formula	symmetry	method	result
As	Pm-3m	vdW-DF	cell volume (1 atom) 22.81 Å³
CoMnN2 (cobalt manganese nitride)	P-4m2	DFT (r2SCAN)	unit cell volume (4 atoms) 40.96 Å³
Gd-Cu compound GdCu2	Imma	DFT (PBEsol)	cell volume V 208.4 Å³; number of formula units Z 4; volume per atom 17.37 Å³
TaSi2 (tantalum silicide)	I4/mmm	DFT (PBEsol)	conventional cell volume 86.36 Å³; number of formula units Z 2
Cd2TlPN4	Pmn21	DFT (PBEsol)	volume of the conventional unit cell (Z = 2) 219.2 Å³
Ba2PbWO6 (barium lead tungsten oxide)	C2/m	PET-OMAD-S+D3(BJ) (machine-learned potential)	cell volume 311.0 Å³; number of atoms in the cell 20
KSbSe2	P-1	optB86b-vdW	unit cell volume (16 atoms) 485.0 Å³
LiNiVF7 (lithium nickel vanadium fluoride)	C2	r2SCAN+U	conventional cell volume 440.0 Å³; number of atoms in the cell 40
Pb2CdS2Se	P-3m1	OFR2	unit cell volume (Z = 1) 147.3 Å³
Li11Ti6O18 (lithium titanium oxide)	P21/m	r2SCAN+U	volume of the conventional unit cell (Z = 2) 639.1 Å³
RbRuF6 (rubidium ruthenium fluoride)	R-3m	DFT (r2SCAN)	unit cell volume (hexagonal axes) 389.5 Å³; number of atoms in the cell 24; volume per atom 16.23 Å³
2H-ZnSe	-	PET-OMat-S (machine-learned potential)	unit-cell volume (Z = 2) 94.59 Å³; volume per atom 23.65 Å³
Rb2Ca8Si3As2	R-3m	DFT (r2SCAN)	cell volume V (hexagonal axes, 45 atoms) 1470 Å³
NiNb2N3 (nickel niobium nitride)	P-62m	DFT (r2SCAN)	cell volume (Z = 1) 64.68 Å³; volume per atom 10.78 Å³
InGaTe5 (indium gallium telluride)	I-4	r2SCAN+rVV10	conventional cell volume 461.2 Å³; number of atoms in the cell 14
Ga2InAs2Sb	I-4m2	MACE-MPA-0 (machine-learned potential)	volume of the unit cell 334.0 Å³; number of formula units Z 2